We ran r2SCAN on NbCa₂N₃ [Cmc2₁] and found that its heat capacity at 50 K and constant volume is 13.8 J/(mol K), its heat capacity at 100 K and constant volume is 45.6 J/(mol K), its heat capacity at 200 K and constant volume is 91.2 J/(mol K), its heat capacity at 298 K and constant volume is 114.6 J/(mol K), its heat capacity at 600 K and constant volume is 138.6 J/(mol K) and its heat capacity at 1000 K and constant volume is 145.2 J/(mol K). We ran PBEsol+DMFT on Pt2Mo-type Ni₂Mo and found that its γ is 6.159 mJ/(mol K²). When Al₃FeLa₃Ge₂ [P6̄2m] is calculated with r2SCAN, the E_above_hull is 66 meV atom⁻¹, the cohesive energy E_c is 4.51 eV atom⁻¹, the DOS at E_F is 0.18 per eV per atom, the unrenormalised electronic heat capacity coefficient is 3.78 mJ/(mol K²) and the crystal density is 5.73 g/cm³. When CuMg₄Li₃ [P4/mmm] is calculated with r2SCAN, the E_above_hull is 16 meV atom⁻¹, the cohesive energy E_c is 1.99 eV atom⁻¹, the DOS at E_F is 0.36 per eV per atom, the unrenormalised electronic heat capacity coefficient is 6.72 mJ/(mol K²) and the crystal density is 2.01 g/cm³. We ran PBEsol+DMFT on Ti₆O [P3̄1c] (+1.2% biaxial strain in the (10-10) plane) and found that its γ is 9.457 mJ/(mol K²). We ran r2SCAN on AlZn₄Ni₅ [P4/mmm] and found that its E_above_hull is 3 meV atom⁻¹, its cohesive energy E_c is 3.61 eV atom⁻¹, its DOS at E_F is 0.37 per eV per atom, its unrenormalised electronic heat capacity coefficient is 8.8 mJ/(mol K²) and its crystal density is 8.32 g/cm³. We ran r2SCAN on Pd₇La₃Si₄ [C2/m] and found that its E_above_hull is 66 meV atom⁻¹, its cohesive energy E_c is 5.10 eV atom⁻¹, its DOS at E_F is 0.44 per eV per atom, its unrenormalised electronic heat capacity coefficient is 14.4 mJ/(mol K²) and its crystal density is 8.14 g/cm³. When V3S5 [P-1] is calculated with r2SCAN, the E_above_hull is 25 meV atom⁻¹, the cohesive energy E_c is 4.75 eV atom⁻¹, the DOS at E_F is 0.35 per eV per atom, the unrenormalised electronic heat capacity coefficient is 6.56 mJ/(mol K²) and the crystal density is 3.67 g/cm³.